First-principles data

| formula | symmetry | system | functional | result |
|---|---|---|---|---|
| YCo5 | P6/mmm | double counting: fixed, kelvin: 600 | PBEsol+DMFT at 600 K with a fixed double counting | magnetic ions' share of the states at the poorer edge of the gap by DMFT, taken as 0 if there is no gap or a wide band sets it 0.0 % |
| Co2Ta4N | Fd-3m, #227 | - | PBEsol+DMFT at 600 K with a fixed double counting | magnetic ions' share of the states at the poorer edge of the gap by DMFT, taken as 0 if there is no gap or a wide band sets it 0.0 %; mean lasting moment of the Co atoms by DMFT 0.4 μB |
| Fe4HfSc | F-43m, #216 | double counting: fixed, kelvin: 600 | PBEsol+DMFT at 600 K with a fixed double counting | magnetic ions' share of the states at the poorer edge of the gap by DMFT, taken as 0 if there is no gap or a wide band sets it 0.0 % |
| Fe8Ta4Y | P6/mmm, #191 | double counting: fixed, kelvin: 600 | PBEsol+DMFT at 600 K with a fixed double counting | magnetic ions' share of the states at the poorer edge of the gap by DMFT, taken as 0 if there is no gap or a wide band sets it 0.0 % |
| 1T-VS2 | P-3m1 | j: 0.85, double counting: fixed, kelvin: 600 | PBEsol+DMFT at 600 K with J = 0.85 eV and a fixed double counting | magnetic ions' share of the states at the poorer edge of the gap by DMFT, taken as 0 if there is no gap or a wide band sets it 0.0 % |
| Ni2KTeSe | P4/mmm, #123 | double counting: fixed, kelvin: 600 | PBEsol+DMFT at 600 K with a fixed double counting | magnetic ions' share of the states at the poorer edge of the gap by DMFT, taken as 0 if there is no gap or a wide band sets it 0.0 % |
| CoB2O4 | Imm2 | double counting: following, kelvin: 600 | PBEsol+DMFT at 600 K | magnetic ions' share of the states at the poorer edge of the gap by DMFT, taken as 0 if there is no gap or a wide band sets it 75 %; mean lasting moment of the Co atoms by DMFT 2.9 μB |
| CoFeSi | P-3m1, #164 | double counting: fixed, kelvin: 600 | PBEsol+DMFT at 600 K with a fixed double counting | magnetic ions' share of the states at the poorer edge of the gap by DMFT, taken as 0 if there is no gap or a wide band sets it 0.0 % |
| ReTiSr2O6 | P4/m, #83 | double counting: following, kelvin: 600 | PBEsol+DMFT at 600 K | magnetic ions' share of the states at the poorer edge of the gap by DMFT, taken as 0 if there is no gap or a wide band sets it 0.0 % |
| RhCo2O6 | P-31m, #162 | double counting: fixed, kelvin: 600 | PBEsol+DMFT at 600 K with a fixed double counting | magnetic ions' share of the states at the poorer edge of the gap by DMFT, taken as 0 if there is no gap or a wide band sets it 0.0 % |
| MnCdO2 | I-42d, #122 | double counting: following, kelvin: 600 | PBEsol+DMFT at 600 K | magnetic ions' share of the states at the poorer edge of the gap by DMFT, taken as 0 if there is no gap or a wide band sets it 0.0 % |
| Ti4CoNi5Sn4 | I-42m | double counting: fixed, kelvin: 600 | PBEsol+DMFT at 600 K with a fixed double counting | magnetic ions' share of the states at the poorer edge of the gap by DMFT, taken as 0 if there is no gap or a wide band sets it 0.0 % |